{"compound": "Na5V3F14", "space_group": "Cccm", "method": "HSE06", "electronic permittivity": 2.09, "refractive index": 1.44, "birefringence": 0.004, "reflectance below the gap": 0.033, "electronic polarisability [Å³ per formula unit]": 17.4}
{"compound": "InGa2Al2As5", "space_group": "I-4m2", "method": "SevenNet-0 (machine-learned potential)", "shear modulus (Hill average) [GPa]": 25.62, "Young's modulus (Hill average) [GPa]": 66.72, "elastic constant C11 [GPa]": 96.17, "elastic constant C12 [GPa]": 29.62, "elastic constant C13 [GPa]": 42.53, "elastic constant C33 [GPa]": 84.72}
{"compound": "La2Ni2Au", "space_group": "Cmmm", "system": "(001) biaxial strain, ε = -0.8%", "method": "PBEsol", "density of states within about 0.2 eV of the Fermi level [states/eV per atom]": 0.760, "energy relative to the unstrained cell [meV/atom]": 0.979, "mean in-plane stress, positive in tension [GPa]": -0.968}
{"compound": "Zr6CuSn2", "space_group": "P-62m", "method": "r²SCAN", "electrons per atom (filled shells, Zr 4d)": 3.1, "band centre from the Fermi level (filled shells, Zr 4d) [eV]": -1.33, "electrons per atom (filled shells, Cu 3d)": 9.5, "band centre from the Fermi level (filled shells, Cu 3d) [eV]": -3.75, "electrons per atom (filled shells, Sn 5s)": 1.3, "band centre from the Fermi level (filled shells, Sn 5s) [eV]": -7.72}
{"compound": "NaMgHgF5", "space_group": "C2/c", "method": "r²SCAN", "electrons per atom (filled shells, Hg 5d)": 9.9, "band centre from the valence band top (filled shells, Hg 5d) [eV]": -3.77, "electrons per atom (filled shells, F 2p)": 5.8, "band centre from the valence band top (filled shells, F 2p) [eV]": -1.68}
{"compound": "Tl2Mo7O22", "space_group": "C2/c", "method": "r²SCAN", "electron effective mass [m_e]": 5.80}
{"compound": "MgFeGa4O8", "space_group": "Cm", "method": "r2SCAN+U", "Curie Weiss temperature [K]": -25}
{"compound": "CsErCdTe3", "space_group": "Cmcm", "system": "Cs vacancy", "method": "HSE06", "remark": "4f levels left out", "transition level above valence band (0/-1) [eV]": 0.05, "transition level below conduction band (0/-1) [eV]": 2.15}
{"compound": "Be6CdHgSe8", "space_group": "F-43m", "method": "PBEsol", "formation energy [eV/atom]": -0.61}
{"compound": "AcZn2VN4 (1 0 0)", "space_group": "I-42m", "system": "d_slab = 5.3 Å", "method": "HSE06", "surface energy [J/m2]": 1.16}
{"compound": "SrFe2Sn2", "space_group": "Pmmn", "method": "r²SCAN", "field gradient Vzz (Sn) [×10²¹ V/m²]": 15.6, "field gradient's asymmetry (Sn)": 0.04}
{"compound": "LiFeTi2O6", "space_group": "R3", "method": "r2SCAN+rVV10", "remark": "not the ground state", "volume [Å³/atom]": 10.0}